DFT results

r2SCAN with HSE06 band edges predicts that H in an interstitial position in copper titanium selenide (Cu2TiSe3) (C2/m) has a transition level above valence band (+1/0) of 0.68 eV, a transition level below conduction band (+1/0) of 0.16 eV, a transition level above valence band (0/-1) of 0.75 eV and a transition level below conduction band (0/-1) of 0.09 eV.

DD-RSH-CAM predicts that a substitutional Li impurity at the Mg site in strontium magnesium antimonide (Sr2MgSb2) (Cmc2_1) has a transition level above valence band (0/-1) of 0.05 eV and a transition level below conduction band (0/-1) of 1.43 eV.

r2SCAN+rVV10 with HSE06 band edges predicts that the Cd vacancy in silver cadmium indium selenide (AgCdInSe3) (Cm) (remark: further charges may be stable) has a transition level above valence band (-1/-2) of 0.46 eV and a transition level below conduction band (-1/-2) of 0.28 eV.

HSE predicts that a substitutional O impurity at the F site in strontium yttrium fluoride (SrYF5) (C2/c) (Wyckoff 4e, x = 0, y = 0.88, z = 0.25) has a transition level above valence band (+3/+2) of 0.75 eV, a transition level below conduction band (+3/+2) of 8.73 eV, a transition level above valence band (+2/+1) of 0.78 eV, a transition level below conduction band (+2/+1) of 8.70 eV, a transition level above valence band (+1/0) of 1.94 eV and a transition level below conduction band (+1/0) of 7.54 eV.